First-principles data

r²SCAN gives K₂Na(O₂)₂ (space group Ibam) a calculated whole band gap of the insulating spin of 3.83 eV.
r2SCAN+U predicts that Sr₃Ca₅Mn₈O₂₁ (space group P1) has a calculated whole band gap of the insulating spin of 2.63 eV.
r2SCAN+rVV10 gives K₂IrBr₆ (space group Fm3̄m) a calculated whole band gap of the insulating spin of 1.80 eV.